First-principles data

With r²SCAN, we obtain for Sr3CaIr2O9 (P21/c) (at 600 K) a lattice thermal conductivity of 1.6 W m⁻¹ K⁻¹, an isotopically pure κ_ph of 1.6 W m⁻¹ K⁻¹, a lattice thermal conductivity of a polycrystal with 100 nm grains of 1.4 W m⁻¹ K⁻¹, a phonon thermal diffusivity of 0.54 mm²/s, a volumetric heat capacity at constant volume of 2.96 MJ/(m³ K) and a heat-capacity-weighted relative anharmonic linewidth (% of phonon frequency) of 5.6.